Simulation summary

crystal	space group	system	method	TC (magnetic force theorem) [K]
HfFe₅	F4̄3m	transition: Curie	PBE force theorem, Monte Carlo	1388
TiMn₃Co₄	Im3̄m	transition: Curie	PBE force theorem, Monte Carlo	1081